DFT results

PBEsol+DMFT run on Y2Mn3RuSi4 in P-4m2 finished: maximum long-time d-shell magnetic moment in the paramagnetic phase = 2.465 μB, largest instantaneous d-shell moment m_inst = 2.872 μB